Computed values

* Co₇Pd₂₄Pb (Pm3̄m): DFT (r2SCAN) unit cell volume (Z = 1) 465.9 Å³
* MgTi₃N₄ (Pm3̄m): DFT (r2SCAN) volume of the unit cell 75.84 Å³, number of formula units Z 1, volume per atom 9.480 Å³
* Heusler TiNi₂Ga (Fm3̄m): DFT (PBEsol) unit-cell volume (16 atoms) 196.0 Å³
* Al5In3P4As4 (P1): PET-OMAD-S+D3(BJ) (machine-learned potential) cell volume V (16 atoms) 363.9 Å³
* Sc₃ZnN (Cmcm): MACE-MPA-0 (machine-learned potential) volume of the conventional unit cell (20 atoms) 344.1 Å³
* Cu2CaGeS4 (I-42m): PET-OMAD-S (machine-learned potential) conventional cell volume 316.8 Å³, number of formula units Z 2
* HfTi6Sn4 (R-3m): DFT (r2SCAN) conventional cell volume (hexagonal axes, 33 atoms) 639.5 Å³
* In₂GaBi₃ (C222): DFT (PBEsol) unit cell volume (24 atoms) 672.1 Å³